DFT results

r2SCAN predicts that NiPtAl in I4mm has a density of electronic states at ε_F of 0.42 per eV per atom.